DFT results

[DFT (PBEsol)] CrIr₃ (space group Pm-3m): unit cell volume = 53.90 Å³, number of formula units Z = 1, volume per atom = 13.47 Å³
[DFT (r2SCAN)] Co₃NiAu₂Cu₂N₂ (space group Fmmm): unit cell volume = 458.6 Å³, number of formula units Z = 4
[SevenNet-l3i5+D3(BJ) (machine-learned potential)] GaAlIn₂PAs₃ (space group Pmm2): unit cell volume (8 atoms) = 198.4 Å³
[GAM] GaO (space group F-43m): unit cell volume = 120.7 Å³, number of formula units Z = 4
[PET-OMat-S+D3(BJ) (machine-learned potential)] ordered Hf₀.₅Zr₀.₅Se₂ (space group C2/m): unit cell volume = 291.9 Å³, number of atoms in the cell = 12
[DFT (r2SCAN)] Ho₅CuS₄ (space group C2/m): unit cell volume = 421.0 Å³, number of formula units Z = 2
[r2SCAN+rVV10] MnCr₂Te₄ (space group C2/m): unit cell volume (Z = 2) = 355.3 Å³, volume per atom = 25.38 Å³
[r2SCAN-L] Sc₄AsN₃ (space group Pm-3m): unit cell volume (Z = 1) = 110.4 Å³
[vdW-DF-cx] CsCl₃ (space group R-3m) (remark: doubtful: it relaxed to a cell whose proportions differ from the given one's by over 8%): unit cell volume (hexagonal axes) = 556.3 Å³, number of atoms in the cell = 12
[DFT (r2SCAN)] NiGe (space group P6/mmm): unit cell volume (6 atoms) = 83.45 Å³
[SCC-DFTB (tight binding)] beta-tin Si (space group I41/amd): unit cell volume (4 atoms) = 66.31 Å³
[PBE+D3(BJ)] Al4TeSeS2 (space group R3m): unit cell volume (hexagonal axes) = 582.0 Å³, number of formula units Z = 3
[DFT (PBEsol)] Mn₆Co₅Ge (space group Cmmm): unit cell volume (24 atoms) = 276.5 Å³
[r2SCAN+rVV10] CaTa₂F₁₂ (space group P2₁): unit cell volume = 426.3 Å³, number of atoms in the cell = 30, volume per atom = 14.21 Å³
[PET-OMat-S (machine-learned potential)] Mg₄RuAg₃ (space group P4/mmm): unit cell volume (Z = 1) = 141.9 Å³
[r2SCAN+rVV10] RbKGeSeS₂ (space group C2/m): unit cell volume (Z = 4) = 711.1 Å³